{"compound": "PuTh2Ca3P6", "space_group": "C2/m, No. 12", "method": "r2SCAN+rVV10", "volume [Å³/atom]": 24.9}
{"compound": "TiO7I2", "space_group": "Cmc21, No. 36", "method": "r2SCAN+rVV10", "bulk modulus [GPa]": 41}
{"compound": "MgSr6Ba2", "space_group": "P-6m2, No. 187", "method": "r2SCAN", "states at the Fermi level per eV per atom of its element (Ba 5d)": 0.57, "states at the Fermi level per eV per atom of its element (Sr 4d)": 0.46}
{"compound": "GaLaTeO6", "space_group": "P-31c, No. 163", "method": "r2SCAN shifted to the HSE06 gap", "onset of direct absorption at 1 per μm [eV]": 5.71, "computed onset above band gap [eV]": 0.43, "onset of direct absorption at 10 per μm [eV]": 6.02, "direct absorption at 589 nm [per μm]": 0.00, "efficiency of an ideal solar cell 0.5 μm thick by direct absorption [%]": 0.0}
{"compound": "BiCuBaSb", "space_group": "P4/nmm, No. 129", "method": "r2SCAN+rVV10", "wavelength (dip in reflectance) [nm]": 510, "reflectance (dip in reflectance) [%]": 26}
{"compound": "CrMnFeAs", "space_group": "F-43m", "method": "r2SCAN", "magnetisation [T]": 0.45, "spin polarisation at Fermi level [%]": 93}
{"compound": "NaZnMoO4(OH)", "space_group": "Pnma", "method": "r2SCAN", "remark": "without LO-TO splitting", "highest zone-center phonon [cm-1]": 3512}
{"compound": "GaAs", "system": "Be_Ga-V_As associate", "method": "HSE06", "remark": "v_As can rearrange into a lower defect", "binding energy (positive if they attract) (Fermi level at the valence band's top) [eV]": 1.06, "binding energy (positive if they attract) (Fermi level at mid-gap) [eV]": 0.56, "binding energy (positive if they attract) (between neutral defects) [eV]": 1.51}
{"compound": "ordered Hf0.25Ti0.75Ge", "space_group": "Pmmm, No. 47", "method": "PET-MAD-S 1.6 (machine-learned potential)", "remark": "without LO-TO splitting", "highest zone-center phonon [cm-1]": 304}
{"compound": "Ba3CaO4", "space_group": "Cmmm", "method": "r2SCAN+D3(BJ)", "lowest optical phonon at the zone centre (negative if imaginary) [cm⁻¹]": -84.57, "mean electronic relative permittivity": 3.874, "long-wavelength refractive index (mean over directions)": 1.968}
{"compound": "Ni2LaBaP2", "space_group": "P-3m1, No. 164", "method": "r2SCAN", "computed band gap [eV]": 0.00}
{"compound": "Al5Ni2Nb", "space_group": "C2/m, No. 12", "system": "Fe_Ni, on 1 of 8 sublattice sites", "method": "HSE06", "density of states within about 0.4 eV of the Fermi level [states/eV per atom]": 0.200}